First-principles data

[DFT-r2SCAN] scandium gold germanide (ScAuGe) (P63mc, no. 186), XPS Au 4f signal, reference: gold, in space group 225: Fermi-referenced E_B = 85.75 eV, ΔBE = 1.75 eV, initial-state contribution to the core-level shift = 1.70 eV, screening contribution to ΔE_B = 0.05 eV
[DFT-r2SCAN] rock salt manganese mononitride (Fm-3m, no. 225), XPS N 1s signal, reference: TiN, in space group 225: Fermi-referenced E_B = 396.46 eV, ΔBE = -0.71 eV, initial-state contribution to the core-level shift = -0.30 eV, screening contribution to ΔE_B = -0.41 eV
[DFT-r2SCAN] lanthanum titanium antimonide (La3TiSb5) (P63/mcm, no. 193), XPS Sb 3d signal, reference: antimony, in space group 166: Fermi-referenced E_B = 527.22 eV, ΔBE = -0.98 eV, initial-state contribution to the core-level shift = -1.04 eV, screening contribution to ΔE_B = 0.06 eV
[DFT-r2SCAN] iridium silicide (Ir3Si) (I4/mcm, no. 140), XPS Ir 4f signal, reference: iridium, in space group 225: Fermi-referenced E_B = 60.39 eV, ΔBE = -0.41 eV, initial-state contribution to the core-level shift = -0.51 eV, screening contribution to ΔE_B = 0.10 eV